| Formula | Symmetry | Theory | Result |
|---|---|---|---|
| La2ScAl2 | P4/mbm | r2SCAN meta-GGA | interband ε2 (0.5 eV) 50; interband ε2 (0.75 eV) 58; interband ε2 (1 eV) 47; interband ε2 (1.25 eV) 29; interband ε2 (1.5 eV) 17; interband ε2 (2 eV) 15 |
| Ca3AuGe3 | C2/m | r2SCAN meta-GGA | interband ε2 (0.5 eV) 12; interband ε2 (0.75 eV) 9.4; interband ε2 (1 eV) 13; interband ε2 (1.25 eV) 12; interband ε2 (1.5 eV) 11; interband ε2 (2 eV) 14 |
| Zr3Pd2Al | P4/mmm | r2SCAN meta-GGA | interband ε2 (3 eV) 11; interband ε2 (5 eV) 10 |
| LaMg2Ag2Sn2 | R-3m | r2SCAN meta-GGA | interband ε2 (3 eV) 20; interband ε2 (5 eV) 4.9 |
| La2Ag2Sn | P4/mbm | r2SCAN meta-GGA | interband ε2 (3 eV) 11; interband ε2 (5 eV) 5.0 |
| YCoGe3 | Cmmm | r2SCAN meta-GGA | interband ε2 (0.5 eV) 46; interband ε2 (0.75 eV) 26; interband ε2 (1 eV) 17; interband ε2 (1.25 eV) 15; interband ε2 (1.5 eV) 14; interband ε2 (2 eV) 17 |
| La2CuAl7 | P4mm | r2SCAN meta-GGA | interband ε2 (3 eV) 19; interband ε2 (5 eV) 7.5 |
| YCu5In7 | Imm2 | r2SCAN meta-GGA | interband ε2 (3 eV) 14; interband ε2 (5 eV) 5.4 |
| Sc8CTe3Se3 | R-3m | r2SCAN meta-GGA | interband ε2 (0.5 eV) 21; interband ε2 (0.75 eV) 28; interband ε2 (1 eV) 25; interband ε2 (1.25 eV) 16; interband ε2 (1.5 eV) 13; interband ε2 (2 eV) 7.1 |
| YMg5Ni2 | Immm | r2SCAN meta-GGA | interband ε2 (0.5 eV) 91; interband ε2 (0.75 eV) 50; interband ε2 (1 eV) 32; interband ε2 (1.25 eV) 23; interband ε2 (1.5 eV) 19; interband ε2 (2 eV) 18 |
| Ba2Pd6BAs | R-3m | r2SCAN meta-GGA | interband ε2 (0.5 eV) 72; interband ε2 (0.75 eV) 40; interband ε2 (1 eV) 19; interband ε2 (1.25 eV) 13; interband ε2 (1.5 eV) 11; interband ε2 (2 eV) 18 |
| Hf6In5Sb | Cmmm | r2SCAN meta-GGA | interband ε2 (3 eV) 15; interband ε2 (5 eV) 11 |
| NbPtSi | P-62m | r2SCAN meta-GGA | interband ε2 (0.5 eV) 44; interband ε2 (0.75 eV) 31; interband ε2 (1 eV) 29; interband ε2 (1.25 eV) 37; interband ε2 (1.5 eV) 23; interband ε2 (2 eV) 20 |
| Pd8AlGe2 | Immm | r2SCAN meta-GGA | interband ε2 (0.5 eV) 48; interband ε2 (0.75 eV) 38; interband ε2 (1 eV) 37; interband ε2 (1.25 eV) 34; interband ε2 (1.5 eV) 29; interband ε2 (2 eV) 21 |
| YbMg2Bi2 | P-3m1 | r²SCAN+rVV10 | interband ε2 (3 eV) 24; interband ε2 (5 eV) 9.5 |
| AgAuSb4 | P21/c | r²SCAN+rVV10 | interband ε2 (0.5 eV) 62; interband ε2 (0.75 eV) 40; interband ε2 (1 eV) 31; interband ε2 (1.25 eV) 40; interband ε2 (1.5 eV) 42; interband ε2 (2 eV) 29 |
| Ag7Zn4Al | C2/m | r2SCAN meta-GGA | interband ε2 (0.5 eV) 39; interband ε2 (0.75 eV) 23; interband ε2 (1 eV) 10; interband ε2 (1.25 eV) 6.4; interband ε2 (1.5 eV) 5.7; interband ε2 (2 eV) 9.2 |
| Y2IrPd | Fm-3m | r2SCAN meta-GGA | interband ε2 (3 eV) 7.2; interband ε2 (5 eV) 13 |
| Ag6GaAl | P4/mmm | r2SCAN meta-GGA | interband ε2 (3 eV) 4.6; interband ε2 (5 eV) 4.1 |
| HfPtCu4 | F-43m | r2SCAN meta-GGA | interband ε2 (0.5 eV) 96; interband ε2 (0.75 eV) 65; interband ε2 (1 eV) 41; interband ε2 (1.25 eV) 14; interband ε2 (1.5 eV) 5.3; interband ε2 (2 eV) 12 |
| SrCa2Ag9 | R-3m | r2SCAN meta-GGA | interband ε2 (3 eV) 1.9; interband ε2 (5 eV) 4.0 |
| MgRh4Ir3 | C2/m | r2SCAN meta-GGA | interband ε2 (3 eV) 15; interband ε2 (5 eV) 5.4 |
| SrNiPdIn5 | Imm2 | r2SCAN meta-GGA | interband ε2 (3 eV) 13; interband ε2 (5 eV) 5.5 |
| AgIr2S4 | Fd-3m | r2SCAN meta-GGA | interband ε2 (3 eV) 9.7; interband ε2 (5 eV) 7.6 |